Calculated properties

SrAlO(BO$_{3}$) [Pccn], neutral missing oxygen atom (v$_\text{O}$), Wyckoff position 8e at (0.03, 0.54, 0.72), O-rich limit | DFT-r2SCAN | unrelaxed formation energy: 6.94 eV | change of net moment: 0.0 μB
GaNb$_{4}$S$_{8}$ [F$\bar{4}$3m], neutral missing niobium atom (v$_\text{Nb}$), Nb-rich | DFT-r2SCAN | unrelaxed formation energy: 3.73 eV
YCo$_{4}$B [P6/mmm], neutral missing cobalt atom (v$_\text{Co}$), Co-rich chemical potential, lattice site 2c, frac. coords. [1/3, 2/3, 0] | DFT-r2SCAN | unrelaxed formation energy: 1.49 eV | change of net moment: -1.4 μB
IrF$_{4}$ (iridium tetrafluoride) [P2$_{1}$2$_{1}$2$_{1}$], neutral missing fluorine atom (v$_\text{F}$), Wyckoff 4a, (x, y, z) = (0.03, 0.86, 0.74), F-rich chemical potentials | DFT-r2SCAN (remark: Another defect let the crystal relax to a form that is 10 meV per atom lower, so the crystal is unstable at 0 K, and these numbers are for the undistorted form) | unrelaxed formation energy: 3.38 eV | change of net moment: 1 μB
Hf$_{3}$Co$_{2}$Si$_{3}$ [Cmcm], neutral missing silicon atom (v$_\text{Si}$), Wyckoff site 8f, x = 0, y = 0.11, z = 0.04, Si-rich chemical potential | DFT-r2SCAN | unrelaxed formation energy: 3.73 eV | change of net moment: 1.2 μB
NbFe6Ge6 [P6/mmm], neutral Fe vacancy, Fe-rich | DFT-r2SCAN | unrelaxed formation energy: 0.74 eV | change of net moment: 4.4 μB
YSc$_{2}$Ru [P4/mmm], neutral missing ruthenium atom (v$_\text{Ru}$), Ru-rich | DFT-r2SCAN | unrelaxed formation energy: 2.21 eV | change of net moment: 0.0 μB
Ir$_{3}$Si [I4/mcm], neutral missing iridium atom (v$_\text{Ir}$), Wyckoff 4a, (x, y, z) = (0, 0, 0.25), Ir-rich chemical potentials | DFT-r2SCAN | unrelaxed formation energy: 1.53 eV | change of net moment: 0.0 μB
Ruddlesden–Popper Sr$_{3}$Ti$_{2}$O$_{7}$, neutral missing titanium atom (v$_\text{Ti}$), Ti-rich | DFT-r2SCAN | unrelaxed formation energy: 17.18 eV | change of net moment: 2 μB
LaAl3(BO3)4 [R32], neutral O vacancy, site 18f at 0.03 0.22 0.2, O-rich | DFT-r2SCAN | unrelaxed formation energy: 7.05 eV | change of net moment: 0.0 μB
CrSi2-type tantalum digermanide, neutral missing germanium atom (v$_\text{Ge}$), Ge-rich | DFT-r2SCAN | unrelaxed formation energy: 1.61 eV | change of net moment: 0.0 μB
YNiAl4Ge2 [R-3m], neutral Ge vacancy, Ge-rich | DFT-r2SCAN | unrelaxed formation energy: 2.42 eV | change of net moment: 0.0 μB
ZrSiS (zirconium silicon sulfide) [P4/nmm], neutral missing sulfur atom (v$_\text{S}$), S-rich | DFT-r2SCAN | unrelaxed formation energy: 3.92 eV | change of net moment: 0.0 μB
YCo$_{2}$In [Pmma], neutral missing indium atom (v$_\text{In}$), In-rich | DFT-r2SCAN | unrelaxed formation energy: 1.97 eV | change of net moment: 0.3 μB
AgPuF6 [R-3], neutral Pu vacancy, Pu-rich | DFT-r2SCAN | unrelaxed formation energy: 22.54 eV
C12H11CdCl2N5O3 [P-1], neutral O vacancy, site 2i at 0.09 0.29 0.13, O-rich | r2SCAN+rVV10 | unrelaxed formation energy: 1.76 eV | change of net moment: 0.0 μB